crystal & space group & method & remark & net magnetic moment [μB per formula unit] \\
\hline
SnCoCuAg & No. 216 & rSCAN & another spin order may be lower & 1.55 \\